Calculated properties

Within LAK, KSrFe4As4 [C2/m] is found to have a cell volume V of 385.5 Å³ and a number of atoms in the cell of 20.
TiNbPd6 [P4/mmm] was studied in r2SCAN meta-GGA, where its cell volume V (8 atoms) equals 120.6 Å³.
Lu3NiRh2 [P4/mmm] was studied in r2SCAN meta-GGA, where its cell volume V equals 109.4 Å³, its number of formula units Z equals 1 and its volume per atom equals 18.23 Å³.
Within GGA-PBEsol, Cr2Pd2AgAu3 [Fmmm] is found to have a cell volume V of 499.0 Å³ and a number of formula units Z of 4.
LiAg [R-3m] was studied in PET-OMat-S (machine-learned potential), where its cell volume V (hexagonal axes, 6 atoms) equals 99.79 Å³.
Within r2SCAN meta-GGA, Fe2Sb3As [Pm] is found to have a cell volume V of 119.2 Å³ and a number of atoms in the cell of 6.
Within GGA-PBEsol, ZrIr2In [I4/mmm] is found to have a cell volume V of 134.2 Å³ and a number of formula units Z of 2.
Within PET-OMat-S (machine-learned potential), Fe5Sb4 [I4/m] is found to have a cell volume V of 325.1 Å³ and a number of atoms in the cell of 18.
Within r2SCAN meta-GGA, IrSb3 (iridium triantimonide) [Im-3] is found to have a cell volume V of 811.2 Å³, a number of atoms in the cell of 32 and a volume per atom of 25.35 Å³.
MgTi2C [R-3m] was studied in HSEsol, where its cell volume V (hexagonal axes) equals 178.1 Å³ and its number of formula units Z equals 3.
SrHfP2O8 [P-3m1] was studied in r2SCAN meta-GGA, where its cell volume V equals 167.2 Å³ and its number of formula units Z equals 1.
Within LAK, VRh2Ir [P4/mmm] is found to have a cell volume V of 56.27 Å³ and a number of formula units Z of 1.
Within r2SCAN meta-GGA, RbIO3 (rubidium iodate) [Pmn21] is found to have a cell volume V of 187.1 Å³ and a number of atoms in the cell of 10.
Within r²SCAN+rVV10, K2Ta3Cl9 [C2/m] is found to have a cell volume V (56 atoms) of 1383 Å³.
SnSiF [P-1] was studied in r²SCAN+rVV10, where its cell volume V equals 1491 Å³, its number of formula units Z equals 24 and its volume per atom equals 20.71 Å³.
Within MACE-MPA-0 (machine-learned potential), MgCu2GeO4 [I-4] is found to have a cell volume V (Z = 2) of 197.6 Å³ and a volume per atom of 12.35 Å³.
CdZn2Ga2O6 [R3m] was studied in SevenNet-0 (machine-learned potential), where its cell volume V (hexagonal axes) equals 403.4 Å³ and its number of formula units Z equals 3.
Sc2B2C [R-3m] was studied in r²SCAN+rVV10, where its cell volume V (hexagonal axes, 15 atoms) equals 168.2 Å³ and its volume per atom equals 11.21 Å³.
Within GGA-PBE, TiHfSi [P63/mmc] is found to have a cell volume V of 100.7 Å³ and a number of formula units Z of 2.
AgCuAuSn [F-43m] was studied in WC, where its cell volume V (16 atoms) equals 274.2 Å³.
Tl2CdGeSe4 [I-42m] was studied in r²SCAN0, where its cell volume V (16 atoms) equals 444.1 Å³.
Within r2SCAN meta-GGA, PdNiIn3 [P-3m1] is found to have a cell volume V (10 atoms) of 188.1 Å³ and a volume per atom of 18.81 Å³.
Within rev-vdW-DF2, HgPSeS2 [P-1] is found to have a cell volume V (Z = 2) of 246.0 Å³.
Within GGA-PBEsol, HfIrCu [Cmcm] is found to have a cell volume V (Z = 4) of 189.6 Å³ and a volume per atom of 15.80 Å³.
ZrSi2O6 [C2] was studied in GGA-PBE, where its cell volume V (18 atoms) equals 294.4 Å³.
Li3FeN2 (lithium iron nitride) [Ibam] was studied in r2SCAN meta-GGA, where its cell volume V (Z = 4) equals 220.1 Å³ and its volume per atom equals 9.170 Å³.
Ba2STe [R-3m] was studied in GGA-PBEsol, where its cell volume V (hexagonal axes) equals 440.2 Å³, its number of formula units Z equals 3 and its volume per atom equals 36.68 Å³.
CdNiTe2 [Cm] was studied in GGA-PBEsol, where its cell volume V (Z = 2) equals 218.5 Å³.
Within r²SCANh, ZnGeAsP [I212121] is found to have a cell volume V of 337.3 Å³ and a number of formula units Z of 4.
Within PBE0, Be2ScF7 [Pa-3] is found to have a cell volume V of 590.8 Å³ and a number of formula units Z of 4.
Within r²SCAN+U+rVV10, CsTlMnCl4 [P4/nmm] is found to have a cell volume V of 412.3 Å³, a number of atoms in the cell of 14 and a volume per atom of 29.45 Å³.
VRuSi [P-62m] was studied in GGA-PBE, where its cell volume V equals 123.0 Å³, its number of atoms in the cell equals 9 and its volume per atom equals 13.67 Å³.